Computed values

| formula | symmetry | theory | energy above the convex hull [meV/atom] | crystal binding energy relative to isolated atoms [eV atom⁻¹] | density of states at the Fermi energy [per eV per atom] | unenhanced Sommerfeld coefficient γ [mJ/(mol K²)] | mass per unit volume [g cm⁻³] | formation energy per atom including spin-orbit coupling [eV atom⁻¹] |
|---|---|---|---|---|---|---|---|---|
| LaIrC | #131 | r2SCAN | 0.0 | 6.79 | 0.35 | 2.49 | 9.94 | -0.559 |